Simulation summary

HfCuSi2 in P4/nmm
functional: r2SCAN
unit cell volume (Z = 2): 120.6 Å³
volume per atom: 15.07 Å³